Calculated properties

BEEF-vdW gives hexagonal cerium(III) oxide (remark: in its own antiferromagnetic order) a total magnetic moment of 0.00 μB/formula unit.
r2SCAN predicts that PdCr2S4 (#227) has a net magnetic moment per formula unit of 4.61 μB.
optB86b-vdW gives KSrNbWO6 (#47) a net moment of 0.00 μB/formula unit.
r2SCAN predicts that Sr2CuMnO3S (#129) has a magnetic moment of 4.0 μB/formula unit.
r²SCAN+U gives NiAlF6 (P21/c) (remark: the magnetic order is undecided) a magnetic moment of 1.00 μB per formula unit.
r2SCAN gives LaW2AsO9 (#15) a net moment per formula unit of 0.00 μB.
PBEsol predicts that NaFeNb2O6 (#123) (remark: another spin order may be lower) has a net magnetic moment of 3.32 μB/formula unit.
r2SCAN gives Ca8SnO6 (Cmmm) a net moment of 0.00 μB/formula unit.
HSE06 predicts that Hf3VCo4 (P4/mmm) (remark: another spin order may be lower) has a total magnetic moment of 5.16 μB/formula unit.
r2SCAN predicts that ScRhSi (#62) has a net moment per formula unit of 0.00 μB.
r²SCAN+rVV10 predicts that Cd2RuCl6 (#12) has a magnetic moment per formula unit of 0.00 μB.
r²SCAN+rVV10 gives monoclinic Cu2SiS3 (Cc) a total magnetic moment of 0.00 μB per formula unit.
r²SCAN+U+rVV10 gives InCrCl6 (#5) a magnetic moment per formula unit of 0.00 μB.
r²SCAN+rVV10 gives lithium tetracyanoborate (#215) a net magnetic moment of 0.00 μB per formula unit.
RPBE predicts that titanium(III) oxide (#160) (remark: another spin order may be lower) has a net moment of 0.81 μB per formula unit.
PBEsol predicts that Fe6Co2N (#139) has a net moment per formula unit of 16.58 μB.